{"formula": "C14 ZrMn2", "xc": "LDA", "cell volume V (Z = 4) [Å³]": 160.5}
{"formula": "matlockite-type SrFCl", "sg": "P4/nmm", "xc": "LDA", "volume of the conventional unit cell (6 atoms) [Å³]": 111.2}
{"formula": "ZnPbBiSb", "sg": "Cc, #9", "xc": "PET-MAD-S 1.6 (machine-learned potential)", "conventional cell volume (16 atoms) [Å³]": 548.8}
{"formula": "Mg2CrH6", "sg": "C2/c, #15", "xc": "r²SCAN", "unit cell volume [Å³]": 312.1, "number of atoms in the cell": 36}
{"formula": "PbGeSi4", "sg": "Cm", "xc": "LDA", "unit cell volume [Å³]": 266.5, "number of formula units Z": 2}
{"formula": "LiMnTe2", "sg": "P3m1", "xc": "r²SCAN", "unit cell volume (4 atoms) [Å³]": 121.9}
{"formula": "Ba4LaO5", "sg": "I4, #79", "xc": "GGA-PBEsol", "conventional cell volume [Å³]": 393.3, "number of formula units Z": 2}
{"formula": "ZrTiN", "sg": "C2/m", "xc": "PET-OMat-S (machine-learned potential)", "unit cell volume (Z = 4) [Å³]": 173.7, "volume per atom [Å³]": 14.47}
{"formula": "YSc3In2N6", "sg": "P3m1, #156", "xc": "LDA", "unit-cell volume (Z = 1) [Å³]": 142.5}
{"formula": "Sc2TaS6", "sg": "C2/m", "xc": "r2SCAN+D4", "unit-cell volume [Å³]": 373.5, "number of atoms in the cell": 18, "volume per atom [Å³]": 20.75}
{"formula": "chalcopyrite copper indium diselenide", "sg": "I-42d, #122", "xc": "PET-OMat-S (machine-learned potential)", "unit cell volume (16 atoms) [Å³]": 405.7, "volume per atom [Å³]": 25.36}
{"formula": "NaBaInGa2P4", "sg": "P-42m, #111", "xc": "GGA-PBE", "conventional cell volume (Z = 1) [Å³]": 247.9}
{"formula": "Mg2Cd2Se2TeS", "sg": "P1", "xc": "GGA-PBEsol", "volume of the conventional unit cell [Å³]": 221.2, "number of atoms in the cell": 8}
{"formula": "Cd4Zn3Te7", "sg": "R3m, #160", "xc": "PET-OMat-S (machine-learned potential)", "conventional cell volume (hexagonal axes, Z = 3) [Å³]": 1402}
{"formula": "CoNi2Sn3", "sg": "P-3m1, #164", "xc": "HSE06", "remark": "doubtful: it relaxed to a cell whose proportions differ from the given one's by over 8%", "cell volume V [Å³]": 93.06, "number of formula units Z": 1}
{"formula": "ScPd2In7", "sg": "I4/mmm", "xc": "r²SCAN", "cell volume V (Z = 2) [Å³]": 441.6, "volume per atom [Å³]": 22.08}
{"formula": "C7H10CuO10", "sg": "P-1, #2", "xc": "r2SCAN+rVV10", "unit cell volume [Å³]": 482.7, "number of atoms in the cell": 56}
{"formula": "tungsten trioxide", "sg": "Cmcm, #63", "xc": "r2SCAN+D4", "volume of the conventional unit cell (Z = 4) [Å³]": 199.7}
{"formula": "Pb2MgSe2Te", "sg": "P-3m1, #164", "xc": "vdW-DF-C09", "volume of the unit cell [Å³]": 167.6, "number of atoms in the cell": 6}
{"formula": "AuAs", "sg": "Cmcm, #63", "xc": "GGA-PBEsol", "unit cell volume [Å³]": 169.5, "number of atoms in the cell": 8}
{"formula": "magnesium metavanadate", "sg": "C2/m, #12", "xc": "GGA-PBE", "volume of the unit cell [Å³]": 272.0, "number of formula units Z": 2}
{"formula": "ordered In0.5Ga0.5As0.25Sb0.75", "sg": "P3m1, #156", "xc": "GGA-PBEsol", "unit-cell volume [Å³]": 240.5, "number of atoms in the cell": 8}
{"formula": "Zn4SSe2Te", "sg": "R3m, #160", "xc": "r²SCAN", "cell volume V (hexagonal axes) [Å³]": 559.6, "number of formula units Z": 3}
{"formula": "L21 MnCo2Sn", "xc": "r2SCAN+rVV10", "unit cell volume [Å³]": 208.5, "number of atoms in the cell": 16}
{"formula": "BaHfN2O8", "sg": "P-3m1, #164", "xc": "r²SCAN", "conventional cell volume (Z = 1) [Å³]": 160.1}
{"formula": "Pr3Co11B4", "sg": "P6/mmm, #191", "xc": "GGA-PBE", "unit cell volume [Å³]": 223.9, "number of atoms in the cell": 18}
{"formula": "YNiGa2Al4", "sg": "P4/mmm, #123", "xc": "LDA", "unit-cell volume (Z = 1) [Å³]": 133.0, "volume per atom [Å³]": 16.62}
{"formula": "lithium azide", "sg": "C2/m, #12", "xc": "HSEsol", "unit-cell volume (Z = 2) [Å³]": 83.68}
{"formula": "Li4IrAgSn2", "sg": "P-4m2", "xc": "r²SCAN", "volume of the unit cell (8 atoms) [Å³]": 130.6, "volume per atom [Å³]": 16.33}
{"formula": "Ta2Ti2CN", "sg": "Imm2, #44", "xc": "PET-OMat-S (machine-learned potential)", "unit cell volume [Å³]": 162.6, "number of formula units Z": 2}
{"formula": "FeRu3Cu2Al6", "sg": "I4mm, #107", "xc": "GGA-PBEsol", "unit cell volume [Å³]": 308.3, "number of formula units Z": 2, "volume per atom [Å³]": 12.85}
{"formula": "Ag3AuSe2", "sg": "R-3m", "xc": "MS1", "volume of the unit cell (hexagonal axes) [Å³]": 523.8, "number of formula units Z": 3}